Computed values

Fm-3m Li2S(111) on P63/m Ca5P3O12F(11-20)
functional: r²SCAN+rVV10
interface separation energy: 0.809 J/m^2
shortest nearest-neighbor distance across the interface: 1.89 Å
interface dipole: 0.521 eV

4H SiC(112̄0) on ZrO₂(001) [P4₂/nmc]
functional: r²SCAN+rVV10
interface separation energy: 3.83 J/m^2
shortest nearest-neighbor distance across the interface: 1.67 Å
interface dipole: 0.608 eV

BaSiN₂(010) [Cmce] on KLaTe₂(112̄0) [R3̄m]
functional: r²SCAN+rVV10
interface separation energy: 0.49 J/m^2
shortest nearest-neighbor distance across the interface: 2.68 Å
interface dipole: -2.25 eV

ZnSe₂(100) [Pa3̄] on Cu₂CdSnTe₄(001) [I4̄2m]
functional: r²SCAN+rVV10
interface separation energy: 0.553 J/m^2
shortest nearest-neighbor distance across the interface: 2.42 Å
interface dipole: 0.0485 eV